First-principles data

Task: estimate the r2SCAN result for CdSiN$_{2}$ in No. 122.
Answer: mean on site force constant (Cd) 140 N/m, mean on site force constant (Si) 527 N/m and mean on site force constant (N) 349 N/m

Task: estimate the PBEsol result for the (11-20) surface plane of BiMnCsCl$_{6}$ in No. 149 (10.2 Å thick film).
Answer: surface energy 0.2 J/m²

Q: What does r2SCAN+rVV10 shifted to the HSE06 gap give for AlInSr$_{2}$Te$_{5}$ in No. 36?
A: The computed onset above band gap is 0.31 eV, the onset of direct absorption at 10 per μm is 1.89 eV, the direct absorption at 589 nm is 12 per μm and the efficiency of an ideal solar cell 0.5 μm thick by direct absorption is 24.0 %.

Task: estimate the r2SCAN+rVV10 result for C$_{11}$H$_{14}$O$_{3}$ in No. 1.
Answer: mean Bader charge (C) 0.26 e, mean Bader charge (H) 0.05 e and mean Bader charge (O) -1.16 e

Q: What does r2SCAN give for K$_{2}$SH$_{2}$Se in No. 6?
A: The energy above hull is 3 meV/atom, the cohesive energy is 2.84 eV/atom and the density is 2.16 g/cm³.

Q: What does r2SCAN give for SnGa$_{2}$ in No. 139?
A: The interband ε2 (0.5 eV) is 88, the interband ε2 (0.75 eV) is 58, the interband ε2 (1 eV) is 39, the interband ε2 (1.25 eV) is 37, the interband ε2 (1.5 eV) is 44 and the interband ε2 (2 eV) is 18.

Task: estimate the SCAN result for beta-AgMgSb ((100) in-plane biaxial strain of +2.25%, no out-of-plane cell relaxation).
Answer: density of states within about 0.2 eV of the Fermi level 0.128 states/eV per atom, energy relative to the unstrained cell 9.647 meV/atom and mean in-plane stress, positive in tension 3.059 GPa

Task: estimate the r2SCAN result for amorphous Ni71P23Si6 (remark: a learned potential made the glass).
Answer: harmonic heat capacity (100 K) 0.243 J/(g K), harmonic heat capacity (150 K) 0.336 J/(g K), harmonic heat capacity (200 K) 0.390 J/(g K), harmonic heat capacity (250 K) 0.421 J/(g K), harmonic heat capacity (300 K) 0.441 J/(g K) and harmonic heat capacity (400 K) 0.463 J/(g K)

Q: What does r2SCAN give for RuNiFeNb in No. 47?
A: The shear modulus is 91.0 GPa, the Young's modulus is 240 GPa, the Poisson ratio is 0.32, the density is 9.59 g/cm³, the hydrostatic bulk modulus is 215 GPa and the universal anisotropy index is 0.92.

Q: What does HSE06 give for CuSr$_{2}$F$_{6}$ in No. 64?
A: The sizes of the largest moments within atomic spheres (Cu) is 0.81 μB.

Task: estimate the r2SCAN result for SrP$_{3}$ in No. 12.
Answer: lowest optical phonon at the zone centre (negative if imaginary) 78.05 cm⁻¹

Q: What does r2SCAN give for Sn$_{2}$Ga$_{2}$Ag$_{3}$ in No. 2?
A: The interband ε2 (3 eV) is 11 and the interband ε2 (5 eV) is 3.7.

Task: estimate the r2SCAN+rVV10 result for Al-Hf-Si-O-N glass (cation ratio Al:Hf:Si = 60:28:12, N/(N+O) = 0.44) (remark: a learned potential made the glass).
Answer: density 5.43 g/cm³

Q: What does HSE06 + SOC give for TaAg$_{3}$Te$_{4}$ in No. 215?
A: The undoped Seebeck coefficient (900 K) is 517 μV/K.

Q: What does PBEsol give for AlPtTiLi in No. 216 (remark: doubtful)?
A: The hole mass (harmonic mean over directions) is 1.146 m_e.

Task: estimate the HSE06 result for MnNa$_{6}$S$_{4}$ in No. 186.
Answer: computed least direct gap 3.01 eV